First-principles data

| crystal | space group | case | method | remark | result | measured |
|---|---|---|---|---|---|---|
| Ni$_{7}$SbAs$_{2}$ | I4/mmm | element: Sb | PBEsol, harmonic | - | ratio of upper to lower edge frequency of the lowest phonon band gap (PBEsol, 1 if no gap) 1.05; phonon zero-point energy (ZPE) with the PBEsol functional 33.4 meV per atom; PBEsol vibrational entropy S$_{vib}$ at 298 K 315 J/(mol K); normalized first moment of the Sb partial phonon DOS (PBEsol) 148 cm^-1; antimony mean force constant ⟨F⟩ calculated with PBEsol 180 N/m; Sb RMS thermal displacement per Cartesian direction at 0 K from PBEsol 0.0336 Å | - |
| Co2Si3 | P-3m1 | (0001) surface, 4.6 Å film | PBEsol+DMFT | - | electronic specific heat coefficient 18.290 mJ/(mol K²) | - |
| Ag2ZnSiTe4 | I-42m | - | r2SCAN+rVV10 | - | vib. entropy (50 K) 72.8 J/(mol K); vib. entropy (100 K) 157.6 J/(mol K); vib. entropy (200 K) 272.8 J/(mol K); vib. entropy (298 K) 347.2 J/(mol K); vib. entropy (600 K) 483.2 J/(mol K); vib. entropy (1000 K) 584.8 J/(mol K) | - |
| Hf$_{2}$TiPd$_{2}$Ni$_{2}$P$_{4}$ | Pm | under 8 GPa pressure | PBEsol+DMFT | - | electronic specific heat coefficient 3.84 mJ/(mol K²) | - |
| WFeRu6 | P4/mmm | - | PBEsol+DMFT | not the ground state | electronic specific heat coefficient 38.808 mJ/(mol K²) | - |
| La2Ti2O7 | C2/m | - | DFT (r2SCAN) | - | C$_{v}$(50 K) 45 J/(mol K); C$_{v}$(100 K) 104 J/(mol K); C$_{v}$(200 K) 177 J/(mol K); C$_{v}$(298 K) 214 J/(mol K); C$_{v}$(600 K) 255 J/(mol K); C$_{v}$(1000 K) 267 J/(mol K) | - |
| Pd$_{3}$Ag$_{4}$Bi | I4/mmm | - | DFT (r2SCAN) | - | energy above the ground-state hull 91 meV per atom; cohesive energy (E$_{coh}$) 3.31 eV/atom; DOS at E$_{F}$ 0.35 per eV per atom; γ$_{bare}$ 6.56 mJ/(mol K²); ρ$_{calc}$ 11.32 g/cm³; E$_{form}$ (SOC) -0.033 eV/atom | - |
| Pd6CuZn2 | Fmmm | - | DFT (r2SCAN) | - | energy above the ground-state hull 5 meV per atom; cohesive energy (E$_{coh}$) 3.84 eV/atom; DOS at E$_{F}$ 0.39 per eV per atom; γ$_{bare}$ 8.37 mJ/(mol K²); ρ$_{calc}$ 10.9 g/cm³ | - |
| Nb2CSTe | P3m1 | - | PBEsol+DMFT | - | electronic specific heat coefficient 2.860 mJ/(mol K²) | - |
| RbHf$_{2}$Se$_{4}$ | C2/m | - | r2SCAN+rVV10 | - | energy above the ground-state hull 0.0 meV per atom; cohesive energy (E$_{coh}$) 5.13 eV/atom; DOS at E$_{F}$ 0.34 per eV per atom; γ$_{bare}$ 5.53 mJ/(mol K²); ρ$_{calc}$ 6.14 g/cm³; E$_{form}$ (SOC) -1.557 eV/atom | - |
| Tl$_{3}$In$_{3}$Se$_{2}$S$_{4}$ | C2/m | - | r2SCAN, harmonic | - | ratio of the frequencies just above and just below the lowest phonon gap in r2SCAN (1 for a gapless spectrum) 1; DFT-r2SCAN zero point energy 23.3 meV per atom; r²SCAN-calculated S$_{vib}$ at 298 K 527 J/(mol K) | - |
| cinnabar-type HgSe | P3221 | - | a learned potential, harmonic, at constant volume, without any electrons' part, on a structure that the potential relaxed and DFT didn't | - | lattice specific heat C$_{v}$ at 298 K (harmonic phonons, ML potential) 48.4 J/(mol K) | HgSe (F-43m): heat capacity 49.8 J/(mol K) (300 K) |